r2SCAN meta-GGA gives Pd6Cu2Ga [Fmmm] an interband contribution to ε2 at 3 eV of 9.7 and an interband contribution to ε2 at 5 eV of 5.5.
r2SCAN meta-GGA gives Au2Zn2In [I4/mmm] an interband contribution to ε2 at 3 eV of 7.9 and an interband contribution to ε2 at 5 eV of 4.0.
r2SCAN+U predicts that Ba3Fe2ZrO9 [P-3m1] has a logarithmic volume derivative of the magnetic moment of 0.37 and a bulk modulus of 149 GPa.
MACE-MPA-0 (machine-learned potential) gives IrPtCuAl6 [P4mm] an arithmetic mean of the Voigt and Reuss shear moduli of 50.74 GPa, an aggregate Young's modulus Y (VRH) of 134.1 GPa, a c11 of 225.8 GPa, a c12 of 45.85 GPa, a c13 of 84.36 GPa and a c33 of 258.6 GPa.
r2SCAN meta-GGA predicts that Lu2TiO5 [Pnma] has a root-mean-square displacement of Lu along one axis at 298 K of 0.063 angstrom, a root-mean-square displacement of Ti along one axis at 298 K of 0.058 angstrom and a root-mean-square displacement of O along one axis at 298 K of 0.076 angstrom.
PBEsol+D3(BJ) gives Ba2AlSi [Amm2] (remark: doubtful: it includes the strain energy of another functional's geometry) a ΔEf of -0.31 eV atom⁻¹.
r2SCAN meta-GGA gives K2Zn3SiAs4 [Ibam] (temperature: 300) a c-axis κ_lat at 300 K from first-principles Boltzmann transport (r²SCAN) of 0.66 W/(m K).
r2SCAN+D3(BJ) predicts that an ultrathin sheet of CaSb2F12 [C2] (1 layer) has an energy of cleavage of 0.19 J/m^2.